First-principles data

In2GaP3 (space group Imm2) by SevenNet-0 (machine-learned potential) => volume of the conventional unit cell 293.2 Å³, number of formula units Z 2
CoRu4Mo3 (space group Cmm2) by PBEsol => volume of the conventional unit cell (Z = 2) 220.0 Å³
In4La3Ge (space group I4/mcm) by PBEsol => volume of the conventional unit cell (32 atoms) 875.0 Å³
BaGaAlS4 (space group P4/nbm) by r2SCAN+D4 => volume of the conventional unit cell (14 atoms) 357.1 Å³, volume per atom 25.50 Å³
B2 MnNi by PBE => volume of the conventional unit cell 25.21 Å³, number of formula units Z 1
Na3AgCl4 (space group Pm-3m) by r²SCAN => volume of the conventional unit cell 174.3 Å³, number of formula units Z 1, volume per atom 21.79 Å³
orthorhombic silicon diselenide by optB86b-vdW => volume of the conventional unit cell 332.5 Å³, number of atoms in the cell 12, volume per atom 27.71 Å³
3R-silver aluminate by PBE+D3 => volume of the conventional unit cell (hexagonal axes, 12 atoms) 133.7 Å³, volume per atom 11.14 Å³